Calculated properties

* orthorhombic Ni1 Ta1 Te2 [Pmna]: r2SCAN+rVV10 net magnetic moment μ 0.00 μB per atom